Simulation summary

PtTiNi (Imma, #74), at 4.5 GPa / PBEsol+DMFT / electronic specific-heat coefficient γ: 4.617 mJ/(mol K²)
GaInTeS2 (Cmc2_1, #36) / a learned potential, harmonic, at constant volume, without any electrons' part, on a structure that the potential relaxed and DFT didn't / MLIP harmonic CV(298 K): 115.5 J/(mol K)
Sn4Ni8CaSr (I422, #97) / PBEsol+DMFT / electronic specific-heat coefficient γ: 27.03 mJ/(mol K²)
amorphous W58B27Ta15 / DFT (r2SCAN) (remark: a learned potential made the glass) / S_vib at T = 300 K: 3.51 k_B per atom / E_ZPE: 46.3 meV/atom
Co6NbTa6 (R-3m, #166) / DFT (r2SCAN) / distance to the convex hull: 60 meV/atom / energy of cohesion: 6.48 eV atom⁻¹ / electronic density of states at the Fermi level N(EF): 0.93 per eV per atom / unrenormalized Sommerfeld coefficient γ0: 28.5 mJ/(mol K²) / calculated density: 13.81 g cm⁻³ / DFT+SOC formation energy: -0.136 eV atom⁻¹
Ga2Cu2SeS3 (C2, #5) / DFT-PBEsol / isotropically averaged linear thermal expansion coefficient (TEC) at 300 K: 7.512 ppm/°C / Gruneisen gamma at 300 K: 0.944 / Cp(300 K): 182.80 J/(mol K) / entropy at 298.15 K: 248.88 J/(mol K)
AlMo (Fd-3m, #227) / PBEsol+DMFT / electronic specific-heat coefficient γ: 1.408 mJ/(mol K²)
CaCoAuP (P4/nmm) / DFT (r2SCAN) / distance to the convex hull: 48 meV/atom / energy of cohesion: 4.18 eV atom⁻¹ / electronic density of states at the Fermi level N(EF): 0.50 per eV per atom / unrenormalized Sommerfeld coefficient γ0: 4.72 mJ/(mol K²) / calculated density: 7.51 g cm⁻³ / DFT+SOC formation energy: -0.777 eV atom⁻¹
amorphous Sn59In27Ga14 oxide / r²SCAN+rVV10 (remark: a learned potential made the glass) / S_vib at T = 300 K: 2.43 k_B per atom / E_ZPE: 67.2 meV/atom
Zn3La2Sr (P4/mmm, #123) / DFT (r2SCAN) / distance to the convex hull: 27 meV/atom / energy of cohesion: 2.63 eV atom⁻¹ / electronic density of states at the Fermi level N(EF): 0.72 per eV per atom / unrenormalized Sommerfeld coefficient γ0: 10.20 mJ/(mol K²) / calculated density: 5.68 g cm⁻³
FeTaB (P-62m, #189) / PBEsol+DMFT / electronic specific-heat coefficient γ: 5.733 mJ/(mol K²)
amorphous Sn68In32 oxide / r²SCAN+rVV10 (remark: a learned potential made the glass) / S_vib at T = 300 K: 2.45 k_B per atom / E_ZPE: 66.6 meV/atom
Sc3CoPt2 (P4/mmm), -0.75% biaxial strain in the (001) plane / PBEsol+DMFT / electronic specific-heat coefficient γ: 12.954 mJ/(mol K²)
CoIr2Mo (Ama2, #40), uniaxial ε_[100] = +3%, ε⊥ = 0 / PBEsol+DMFT / electronic specific-heat coefficient γ: 12.532 mJ/(mol K²)
GaSb (R-3m, #166) / DFT (r2SCAN) / entropy at 298.15 K: 76.22 J/(mol K); vs experiment: GaSb (F-43m): standard entropy = 76.1 J/(mol K) (298 K)
Pt2Zr2Mg (P4/mbm, #127) / DFT (r2SCAN) / distance to the convex hull: 22 meV/atom / energy of cohesion: 5.87 eV atom⁻¹ / electronic density of states at the Fermi level N(EF): 0.59 per eV per atom / unrenormalized Sommerfeld coefficient γ0: 7.00 mJ/(mol K²) / calculated density: 10.21 g cm⁻³ / DFT+SOC formation energy: -0.969 eV atom⁻¹
CrMn2GaC (P4/mmm) / DFT (r2SCAN) / distance to the convex hull: 11 meV/atom / energy of cohesion: 4.21 eV atom⁻¹ / electronic density of states at the Fermi level N(EF): 0.38 per eV per atom / unrenormalized Sommerfeld coefficient γ0: 4.45 mJ/(mol K²) / calculated density: 6.66 g cm⁻³
NaTmS2O8 (P2_1/m, #11) / DFT (r2SCAN) / CV at 50 K: 42 J/(mol K) / CV at 100 K: 97 J/(mol K) / CV at 200 K: 158 J/(mol K) / CV at 298 K: 197 J/(mol K) / CV at 600 K: 257 J/(mol K) / CV at 1000 K: 282 J/(mol K)
La3Se4 (I-43d, #220) / r²SCAN+rVV10, quasi-harmonic to first order, at constant pressure, with the electrons' part, if any / heat capacity at constant pressure at 300 K (r2SCAN): 178.5 J/(mol K)
CmRe2O8 (Fm-3m, #225) / DFT (r2SCAN) / distance to the convex hull: 46 meV/atom / energy of cohesion: 5.92 eV atom⁻¹ / electronic density of states at the Fermi level N(EF): 0.40 per eV per atom / unrenormalized Sommerfeld coefficient γ0: 1.14 ×10⁻⁴ k_B/K per atom / calculated density: 5.54 g cm⁻³ / total moment μ_tot: 6.49 μB per formula unit
Bi2HoO4I (P4/mmm, #123) / DFT (r2SCAN) / CV at 50 K: 56.0 J/(mol K) / CV at 100 K: 99.2 J/(mol K) / CV at 200 K: 149.6 J/(mol K) / CV at 298 K: 172.0 J/(mol K) / CV at 600 K: 192.0 J/(mol K) / CV at 1000 K: 196.8 J/(mol K)
Ga3Te2 (P-3m1, #164) / PET-MAD, harmonic, at constant volume, on a structure that the potential relaxed and DFT didn't / MLIP harmonic CV(298 K): 119.5 J/(mol K)
ZrScAgSe4 (Imma, #74) / r²SCAN+rVV10 / phonon entropy at 50 K: 37.8 J/(mol K) / phonon entropy at 100 K: 102.2 J/(mol K) / phonon entropy at 200 K: 200.2 J/(mol K) / phonon entropy at 298 K: 265.3 J/(mol K) / phonon entropy at 600 K: 384.3 J/(mol K) / phonon entropy at 1000 K: 472.5 J/(mol K)
Pd4NiPt5 (P4/mmm, #123), using the Pt5NiCu4 cell parameters / PBEsol+DMFT / electronic specific-heat coefficient γ: 32.70 mJ/(mol K²)
AgPt5 (Cmmm, #65) / DFT (r2SCAN) / distance to the convex hull: 35 meV/atom / energy of cohesion: 5.20 eV atom⁻¹ / electronic density of states at the Fermi level N(EF): 1.01 per eV per atom / unrenormalized Sommerfeld coefficient γ0: 14.22 mJ/(mol K²) / calculated density: 19.33 g cm⁻³ / DFT+SOC formation energy: 0.015 eV atom⁻¹
Sn5Cu6Y3 (Immm, #71) / DFT (r2SCAN) / distance to the convex hull: 20 meV/atom / energy of cohesion: 4.14 eV atom⁻¹ / electronic density of states at the Fermi level N(EF): 0.26 per eV per atom / unrenormalized Sommerfeld coefficient γ0: 8.5 mJ/(mol K²) / calculated density: 7.64 g cm⁻³ / DFT+SOC formation energy: -0.426 eV atom⁻¹
Ti2ZnN (P63/mmc) / r²SCAN, harmonic, at constant volume / r2SCAN harmonic phonon heat capacity at 298 K: 81.2 J/(mol K)
La6BiSb3Te2 (C2/m) / r²SCAN+rVV10 / distance to the convex hull: 2 meV/atom / energy of cohesion: 5.07 eV atom⁻¹ / electronic density of states at the Fermi level N(EF): 0.38 per eV per atom / unrenormalized Sommerfeld coefficient γ0: 10.8 mJ/(mol K²) / calculated density: 6.63 g cm⁻³ / DFT+SOC formation energy: -1.628 eV atom⁻¹
Ag5Pd2Sr4 (P2/m, #10) / DFT (r2SCAN) / distance to the convex hull: 62 meV/atom / energy of cohesion: 3.05 eV atom⁻¹ / electronic density of states at the Fermi level N(EF): 0.37 per eV per atom / unrenormalized Sommerfeld coefficient γ0: 9.7 mJ/(mol K²) / calculated density: 6.44 g cm⁻³
Al3Fe3Cu2 (Immm, #71) / PBEsol+DMFT / electronic specific-heat coefficient γ: 37.912 mJ/(mol K²)
Ce3SbAs2 (Immm, #71), element: Sb / a learned potential, harmonic, on a structure that the potential relaxed and DFT didn't / MLIP ratio of the top to the bottom of the first phonon gap (1 if gapless): 1 / vibrational zero-point energy calculated with a machine learning force field: 23.0 meV/atom / vibrational contribution to the entropy at T = 298 K (ML potential): 237.6 J/(mol K) / antimony phonon band centre from a machine-learned interatomic potential: 122 cm^-1 / √⟨u²⟩ per Cartesian direction for Sb at T = 298 K (machine-learned force field): 0.0811 Å
ZrTiCu (P4/mmm) / DFT (r2SCAN) / distance to the convex hull: 32 meV/atom / energy of cohesion: 4.85 eV atom⁻¹ / electronic density of states at the Fermi level N(EF): 0.52 per eV per atom / unrenormalized Sommerfeld coefficient γ0: 3.66 mJ/(mol K²) / calculated density: 6.51 g cm⁻³